Ba2Ru2As2N [C2/m] by r2SCAN → V_zz at the Ba nucleus 4.11 ×10²¹ V/m², quadrupole asymmetry parameter for barium 0.54, magnitude of e²qQ/h at the Ba site 23.5 MHz, max. NQR freq. (Ba) 12.3 MHz, V_zz at the Ru nucleus 2.32 ×10²¹ V/m², quadrupole asymmetry parameter for ruthenium 0.24
In2Zn3Se6 [R3], Se on the Zn site by DD-RSH-CAM (remark: further charges may be stable) → trap level E_t − E_v (2+/1+) 0.30 eV, trap depth E_c − E_t (2+/1+) 2.01 eV, trap level E_t − E_v (1+/0) 0.61 eV, trap depth E_c − E_t (1+/0) 1.70 eV, trap level E_t − E_v (0/2-) 1.88 eV, trap depth E_c − E_t (0/2-) 0.43 eV
SnAuPd4 [C2/m], under uniaxial strain of +1.5% in the [001] direction by HSEsol → calculated band gap 0.00 eV
GaMg2Ca [P4/nmm] by r2SCAN → volume-normalised absorption cross-section of a small spherical particle in water over 400–700 nm 19 μm²/μm³, volume-normalised absorption cross-section of a small spherical particle in water over 700–1350 nm 3.9 μm²/μm³
trigonal lithium hexafluorozirconate (10-10) with a cubic germanium(111) overlayer by r²SCAN+rVV10 with HSE06 band edges → VBM of Ge relative to Li2ZrF6 5.93 eV, CBM of Ge relative to Li2ZrF6 -2.39 eV
Dy2CaTe4 [P2/m] by HSE06 (remark: 4f levels left out) → calculated band gap 1.15 eV
InSeS2 [P1] by r²SCAN+D3(BJ) → calculated band gap 1.02 eV
Ti5Ba2O9 [P4/mmm] by r2SCAN (remark: the magnetic order is undecided) → highest magnetic moment on any atom 0.35 μB, μ_0M_s 0.02 T, spin polarization ratio at the Fermi energy (absolute value) 37 %, energetic preference for ferromagnetism over the lowest-lying alternative ordering -4 meV per magnetic atom
CH4 [I-43m] by PET-OMat-S+D3(BJ) (machine-learned potential) (remark: without LO-TO splitting) → highest-frequency Γ mode without LO–TO splitting 3084 cm-1
LiNbO3-type ZnSnO3 [R3c] by r²SCAN+rVV10 → modulus of rigidity (G) 85 GPa, elastic modulus (E) 224 GPa
FeLa2GeO6 [P-1] by r²SCAN+U → upper limit of the phonon spectrum 701 cm-1, phonon band center 314 cm-1, Debye temperature from the mean phonon frequency 603 K, width of the largest phonon bandgap 16 cm-1, ZPVE 58.4 meV/atom, specific heat capacity at constant volume c_V (T = 298 K) 0.400 J g⁻¹ K⁻¹
Au2RhLa [C2/c] by r2SCAN (remark: elastically unstable) → elastic stiffness constant C46 30.8 GPa